First-principles data

Compound  Symmetry  Functional  Remark  Energy of formation [eV/atom]  expt.
Ga3Al2N2P3  Cm  DFT-HSE06  doubtful: it includes the strain energy of another functional's geometry  -0.55  -
Sc5HfAl6 intermetallic  Immm  DFT-r2SCAN  -  -0.43  -
Ca2HgGe  Fm-3m  DFT (LDA)  -  -0.69  -
titanium vanadium nitride (Ti2VN3)  Immm  DFT-r2SCAN  -  -1.73  -
CaLa2YCo intermetallic  P4/mmm  DFT-r2SCAN  -  0.03  -
MgSiPSb  I2_12_12_1  BEEF-vdW  -  -0.18  -
Mn(H2PO4)2·4H2O  P-1  r²SCAN+U+rVV10  -  -1.55  -
BaUMoO6  C2/c  r²SCAN+U  -  -2.88  -
orthorhombic FeB4  -  DFT-r2SCAN  -  -0.09  -
barium nickel hafnium oxide (BaNi2HfO6)  Pmma  r²SCAN+U  -  -2.28  -
rutile-type FeF2  -  DFT-r2SCAN  -  -2.38  formation enthalpy -703 kJ/mol (298 K)
Li2Mo2O5(SeO3)2  Pmn2_1  r²SCAN+D4  -  -1.75  -
C4H9N  P21/c  r²SCAN+rVV10  -  -0.14  -
NbMo5 intermetallic  Cmmm  DFT-r2SCAN  -  -0.06  -
francium yttrium sulfide (FrYS2)  R-3m  r²SCAN+rVV10  -  -2.13  -
ferroelectric LiNbO3  R3c  HSEsol  -  -2.72  formation enthalpy -1338 kJ/mol
Ti4Ga3Hg intermetallic  I4/mmm  BEEF-vdW  -  -0.27  -
magnesium mercury zinc oxide (MgHgZn2O4)  P3m1  DFT-r2SCAN  -  -1.55  -
potassium barium gallium oxide (KBaGaO3)  C2/m  SevenNet-0 (machine-learned potential)  -  -1.97  -
MgHg2ZnSeTe3  Cm  DFT-r2SCAN  -  -0.53  -
WRu2 intermetallic  Pnma  DFT-r2SCAN  -  0.03  -
Pt8Sn  P-31m  DFT-r2SCAN  -  -0.15  -
WMo3 intermetallic  Immm  DFT-r2SCAN  -  0.00  -
cubic Laves phase SrIr2  -  DFT-r2SCAN  -  -0.33  -